DFT results

crystal; symmetry; method; result
ZrPt₃; P6₃/mmc, hexagonal; r²SCAN; unit cell volume (Z = 2) 130.3 Å³
Na₂ZrS₃; C2/m, monoclinic; r²SCAN; unit cell volume (24 atoms) 504.2 Å³
Sr₂In₆Cd; P-3m1, trigonal; r²SCAN+rVV10+SOC; "unit cell volume 246.1 Å³; number of formula units Z 1; volume per atom 27.35 Å³"
W₂ReC₃; P6₃/mmc, hexagonal; r²SCAN; "cell volume V (12 atoms) 123.2 Å³; volume per atom 10.27 Å³"
PbC3; P-4m2; PET-OMat-S (machine-learned potential); unit cell volume (4 atoms) 48.38 Å³
CsKCuBrCl₆; P4₂/mmc, tetragonal; r²SCAN; "cell volume 593.9 Å³; number of atoms in the cell 20"
WMoO₆; P4mm, tetragonal; PET-MAD-S 1.6 (machine-learned potential); "unit-cell volume 112.6 Å³; number of atoms in the cell 8"
LiY2Pb6; Fm-3m; r²SCAN; "unit cell volume 995.8 Å³; number of formula units Z 4"